compound	symmetry	theory	result
TlNbOBr4	C2, No. 5	r2SCAN+rVV10	hole mass (at 4° from c) 0.32 m_e; hole mass (at 4° from the normal to the bc plane) 1.5 m_e; hole mass (along b) 1.8 m_e
C3H5N3O2	Pna21, No. 33	r2SCAN+rVV10	hole mass (along b) 3.5 m_e; hole mass (along c) 5.2 m_e
YBi(AsO4)2	I-4m2, No. 119	DFT (r2SCAN)	hole mass (in the ab plane) 0.51 m_e; hole mass (along c) 8.9 m_e
iron indium chloride Fe2InCl8	Cm, No. 8	r2SCAN+U+rVV10	hole mass (at 4° from c) 3.7 m_e; hole mass (along b) 23 m_e
strontium nickel oxide SrNi4O8	R-3m, No. 166	r2SCAN+U	hole mass (in the ab plane) 2.5 m_e; hole mass (along c) 32 m_e
Ca5Sn2Te2	Cmce	r2SCAN+rVV10	hole mass (along c) 1.7 m_e; hole mass (along b) 1.7 m_e; hole mass (along a) 33 m_e
barium calcium cobalt nitride BaCaCoN2	C2/m, No. 12	DFT (r2SCAN)	hole mass (along b) 2.6 m_e; hole mass (at 11° from the normal to the bc plane) 4.5 m_e; hole mass (at 11° from c) 5.2 m_e
Co-åkermanite (Ca2CoSi2O7)	-	r2SCAN+U	hole mass (in the ab plane) 16 m_e
V4O7F5	P1, No. 1	r2SCAN+U	hole mass (at 13° from a) 17 m_e
RbKCdH4	Cmcm	DFT (r2SCAN)	hole mass (along c) 0.56 m_e; hole mass (along a) 1.3 m_e; hole mass (along b) 3.2 m_e
CsK2TlCl4	P2/m	r2SCAN+rVV10	hole mass (at 2° from the normal to the ab plane) 1.8 m_e; hole mass (along b) 6.3 m_e; hole mass (at 2° from a) 10 m_e
thallium plutonium sulfide TlPuS2	P63/mmc, No. 194	r2SCAN+rVV10	hole mass (in the ab plane) 0.52 m_e